1. K2AuO2 (space group I4/mmm): hybrid DFT (HSE06) theoretical lowest direct bandgap 1.73 eV, theoretical band gap in the presence of spin-orbit coupling 1.47 eV